Crystal, Symmetry, Theory, Remark, Result
Hg2Pt3Se, I4/mmm, DFT-r2SCAN, -, volume of the conventional unit cell 454.1 Å³; number of atoms in the cell 24
Be7Cd24MgO32, Cm, DFT-HSE06, -, volume of the conventional unit cell (128 atoms) 1714 Å³
Cu6MgZn, P4/mmm, CHGNet 0.3.0 (machine-learned potential), -, volume of the conventional unit cell 102.7 Å³; number of formula units Z 1; volume per atom 12.83 Å³
H2SeTeTl2, P-1, rVV10, doubtful: it relaxed to a cell whose proportions differ from the given one's by over 8%, volume of the conventional unit cell 339.9 Å³; number of formula units Z 2
SrTe3, P-421m, r2SCAN+rVV10, -, volume of the conventional unit cell (Z = 2) 264.1 Å³; volume per atom 33.01 Å³
Ca2NbO7Ta, Cm, DFT-r2SCAN, -, volume of the conventional unit cell (Z = 2) 352.1 Å³; volume per atom 16.01 Å³
CuAgAl2Br8, C2, mBEEF, -, volume of the conventional unit cell 800.2 Å³; number of formula units Z 2
ZnSiP2 (zinc silicon diphosphide), P3m1, PET-MAD-S 1.6 (machine-learned potential), -, volume of the conventional unit cell 76.47 Å³; number of atoms in the cell 4